Computed values

r2SCAN gives orthorhombic Au1 Pt5 Sc2 (#55) a states at the Fermi level per eV per atom of its element (Sc 3d) of 0.15, a states at the Fermi level per eV per atom of its element (Pt 5d) of 0.45 and a states at the Fermi level per eV per atom of its element (Au 5d) of 0.15.
r2SCAN+rVV10 predicts that rhombohedral Ag1 Bi1 Mg1 (#160) has a states at the Fermi level per eV per atom of its element (Ag 4d) of 0.033, a states at the Fermi level per eV per atom of its element (Bi 6s) of 0.010 and a states at the Fermi level per eV per atom of its element (Bi 6p) of 0.41.
r2SCAN gives Mg6Sn2N (Fm-3m) a states at the Fermi level per eV per atom of its element (Sn 5s) of 0.009, a states at the Fermi level per eV per atom of its element (Sn 5p) of 1.01 and a states at the Fermi level per eV per atom of its element (N 2p) of 0.17.
r2SCAN+rVV10 predicts that rhombohedral As1 Po3 Si1 (#148) has a states at the Fermi level per eV per atom of its element (As 4s) of 0.00, a states at the Fermi level per eV per atom of its element (As 4p) of 0.00, a states at the Fermi level per eV per atom of its element (Si 3p) of 0.00 and a states at the Fermi level per eV per atom of its element (Po 6p) of 0.001.